DFT results

Cs2LiIrBr6 (P-3m1, No. 164) by r²SCAN+rVV10 → unit cell volume (Z = 1) 302.6 Å³
LuAgMgTe3 (R3m, No. 160) by r²SCAN → unit cell volume (hexagonal axes) 574.2 Å³, number of formula units Z 3
Pt6Cu2B (P-62m, No. 189) by r²SCAN → unit cell volume (Z = 1) 122.2 Å³
Mn2PtNi9 (P-3m1) by r²SCAN → unit cell volume (12 atoms) 137.7 Å³, volume per atom 11.47 Å³
LuYCu2Te4 (P2/m, No. 10) by r²SCAN+rVV10 → unit cell volume (Z = 1) 214.9 Å³
antifluorite Rb2Se (Fm-3m, No. 225) by GGA-PBE → unit cell volume (Z = 4) 534.7 Å³
In3BO3 (P63/m) by MACE-MPA-0+D3(BJ) (machine-learned potential) (remark: doubtful: it relaxed to a cell whose proportions differ from the given one's by over 8%) → unit cell volume (Z = 2) 239.1 Å³
ZrW2Mo3N6 (P312) by MACE-MPA-0 (machine-learned potential) → unit cell volume (Z = 1) 124.6 Å³, volume per atom 10.38 Å³